Experiment gives CaWO4 (I41/a) a refractive index of 1.92 (scheelite, at 589 nm, mean index) and a size of the birefringence of 0.016 (scheelite, single crystal, at 589 nm). At the r2SCAN with independent particles and HSE06's gap, at 589 nm level, CaWO4 [I41/a] (on the r2SCAN structure) shows an index of refraction of 2.01 and a Δn of 0.0458.
At the r2SCAN, of the electrons alone, at long wavelengths level, the chromium zirconium titanium oxide Cr2Zr2TiO12 [No. 60] shows an index of refraction of 1.930 and a Δn of 0.050.
According to HSE06, of the electrons alone, at long wavelengths, aluminate sodalite Sr4Al6O12Se has an index of refraction of 1.635 and a Δn of 0.000.
As measured, MgS (Fm-3m) has a refractive index of 2.268 (at 589 nm, 298 K). At the r²SCAN level, rock-salt magnesium sulphide [No. 225] (remark: of the electrons alone, at long wavelengths) shows an index of refraction of 2.21 and a Δn of 0.000.
Experimentally, Ca4GdO(BO3)3 (Cm) has a size of the birefringence of 0.033 (single crystal, at 1064 nm). At the revPBE+D3 level, Ca4GdO(BO3)3 [Cm] (remark: of the electrons alone, at long wavelengths) shows an index of refraction of 1.80 and a Δn of 0.0372.
According to GGA-PBEsol, monoclinic aluminium molybdate (remark: of the electrons alone, at long wavelengths) has an index of refraction of 1.78 and a Δn of 0.0235.